Computed values

We ran r2SCAN+rVV10 on K3Ho3NpS8 in R-3m and found that its effective hole mass parallel to the ab plane is 6.2 m0.
When MgMo2O2(PO4)2 in P1 is calculated with r2SCAN+U, the m*_h,∥c is 0.30 m0 and the m*_h (30° off [110]) is 27 m0.